First-principles data

Formula	Symmetry	Method	Remark	B/G ratio	Longitudinal sound velocity [km s⁻¹]	Transverse wave speed c$_T$ [km s⁻¹]	Mean sound velocity v$_m$ [km s⁻¹]	θ$_{Debye}$ [K]	Minimum lattice thermal conductivity κ$_{min}$ [W/m·K]
BiTeSe	C2/m, No. 12	r2SCAN+rVV10	-	2.13	2.58	1.39	1.55	147	0.30
Sr6Sc2Al4O15	C2	r²SCAN	-	1.70	6.89	3.96	4.40	549	1.5
Zr$_4$Co$_4$Ge$_7$	I4/mmm, No. 139	r²SCAN	metallic, and in good metals electrons carry most of the heat	1.53	5.93	3.51	3.88	467	1.2
MgAuAl$_4$Ge$_2$	R-3m, No. 166	r²SCAN	metallic, and in good metals electrons carry most of the heat	1.95	5.06	2.79	3.11	346	0.83
PbNi(SeO$_3$)$_2$	Cmc2$_1$, No. 36	r2SCAN+U	-	2.46	4.19	2.15	2.41	294	0.79
La2Pd3PtIn2	P3m1	r²SCAN	metallic, and in good metals electrons carry most of the heat	2.84	3.76	1.84	2.07	219	0.53
MgRu$_2$Zn	P4mm, No. 99	r²SCAN	metallic, and in good metals electrons carry most of the heat	1.66	5.37	3.10	3.45	421	1.1
Zn2HfO4	C2/m	r²SCAN	-	2.28	5.02	2.64	2.96	377	1.1
Rb$_4$PbBr$_6$	R-3c, No. 167	r2SCAN+rVV10	-	1.80	2.55	1.44	1.60	143	0.27
Sr3Sc2(SeO3)6	R-3c	r²SCAN	-	1.86	4.53	2.53	2.82	334	0.84
C$_2$H$_4$O$_2$N$_2$	P2$_1$/c, No. 14	r2SCAN+rVV10	-	1.87	4.86	2.72	3.02	440	1.4
CaIn$_6$Ga$_2$	C2/m, No. 12	r²SCAN	metallic, and in good metals electrons carry most of the heat	4.01	2.97	1.29	1.45	148	0.36
Rh$_4$GaGe$_3$	R3, No. 146	r²SCAN	metallic, and in good metals electrons carry most of the heat	2.46	4.70	2.41	2.70	331	0.90
Ba$_3$Pd$_2$Ge$_4$	C2/m, No. 12	r²SCAN	metallic, and in good metals electrons carry most of the heat	2.05	3.78	2.06	2.29	227	0.49
NiRhTeO$_6$	P4$_2$nm, No. 102	r2SCAN+U	-	2.21	7.16	3.80	4.25	574	1.7
La3Rh9P2	P-3m1	r²SCAN	metallic, and in good metals electrons carry most of the heat	4.34	4.70	1.97	2.23	257	0.72
Sr$_2$PtGa$_3$	Pmm2, No. 25	r²SCAN	metallic, and in good metals electrons carry most of the heat	2.15	3.63	1.94	2.17	221	0.49
ZrNbRh6	P63/mmc	r²SCAN	metallic, and in good metals electrons carry most of the heat	1.96	6.13	3.38	3.77	457	1.2
CaNi4B	P6/mmm	r²SCAN	metallic, and in good metals electrons carry most of the heat	2.26	6.08	3.20	3.58	463	1.3
BaCu(SeO$_3$)$_2$	P2$_1$/c, No. 14	r²SCAN	-	1.85	3.73	2.09	2.33	277	0.70
La$_2$Au$_2$SnSi	P3m1, No. 156	r²SCAN	metallic, and in good metals electrons carry most of the heat	2.21	3.76	2.00	2.23	227	0.50
Sc6TeO12	R-3	r²SCAN	-	2.10	8.02	4.33	4.83	640	1.8
Zr$_3$RhPt$_2$ZnAl$_2$	Amm2, No. 38	r²SCAN	metallic, and in good metals electrons carry most of the heat	3.03	4.99	2.39	2.69	308	0.81
Ca$_3$CuIn$_3$Sn$_2$	P-62m, No. 189	r²SCAN	metallic, and in good metals electrons carry most of the heat	1.54	4.09	2.41	2.67	271	0.58
C$_4$H$_7$CdN$_3$O$_6$S	P-1, No. 2	r2SCAN+rVV10	-	2.67	3.99	1.99	2.24	306	0.94
Y$_4$SnAsTe$_2$	P2/m, No. 10	r2SCAN+rVV10	metallic, and in good metals electrons carry most of the heat	1.58	4.56	2.67	2.96	290	0.59
Rb$_4$MgBr$_6$	R-3c, No. 167	r2SCAN+rVV10	-	1.70	2.89	1.66	1.84	168	0.32
CaMgPdGe$_2$	I-4m2, No. 119	r²SCAN	metallic, and in good metals electrons carry most of the heat	1.74	5.05	2.88	3.20	354	0.83
InTaSe$_2$	P-6m2, No. 187	r²SCAN	metallic, and in good metals electrons carry most of the heat	2.08	3.20	1.73	1.93	200	0.45
La3AgAl2	P4/mmm	r²SCAN	metallic, and in good metals electrons carry most of the heat	1.98	3.83	2.10	2.34	231	0.49
Hf2MoCr3	R-3m	r²SCAN	metallic, and in good metals electrons carry most of the heat	1.80	4.21	2.38	2.65	313	0.79
Cu$_3$Au$_4$Zn$_2$	C2/m, No. 12	r²SCAN	metallic, and in good metals electrons carry most of the heat	3.96	3.78	1.64	1.85	225	0.66